Compound, Symmetry, System, Method, Remark, Result
rhombohedral yttrium hypocarbide, "R3̄m, #166", -, PBE, -, in-plane ρ0 × λ (⊥ c) 14.35 10⁻¹⁶ Ω m²; out-of-plane (c-axis) ρλ product 33.20 10⁻¹⁶ Ω m²
orthorhombic CaRhSn₂, "Cmcm, #63", -, PBE, -, theoretical density 6.93 g/cm³; E_compound − E_competing phases -83 meV per atom; E_coh 4.14 eV atom⁻¹; density of states at the Fermi energy 0.42 per eV per atom
RbNaTa2O6, R3m, -, r2SCAN, without LO-TO splitting, highest optical phonon frequency at Γ 929 1/cm
tetragonal Sc₂RhSi₂, "P4/mbm, #127", -, r2SCAN, -, theoretical density 4.99 g/cm³; E_compound − E_competing phases 20 meV per atom; E_coh 5.61 eV atom⁻¹; density of states at the Fermi energy 0.57 per eV per atom
hexagonal SrCaGa₂Si₂, "P6̄m2, #187", -, "r²SCAN, for the best-conducting or the mean polarisation", above a zero of ε1 at 1.08 eV that is too damped to count, lowest plasmon excitation energy (polarization-averaged or polarized along the best-conducting direction) 13.34 eV
LuCo4In, F-43m, "double counting: fixed, kelvin: 600", PBEsol+DMFT at 600 K with a fixed double counting, -, "percentage of magnetic-ion-derived states at the poorer edge of the DMFT gap Eg, reported as 0 if Eg is zero or set by a wide band 0.0 %; average long-lived magnetic moment of the Co atoms from DMFT 0.7 μ_B"
orthorhombic LiCoN, "Pmma, #51", -, r2SCAN, -, volume magnetization μ0M 0.00 T; unsigned degree of spin polarisation at EF 0.0 %; energy gain of the FM state over the most stable alternative spin configuration -238.8 meV per magnetic atom
orthorhombic RbCrHfF₇, "Cmc2₁, #36", -, r²SCAN+U, -, theoretical density 5.01 g/cm³; E_compound − E_competing phases 17 meV per atom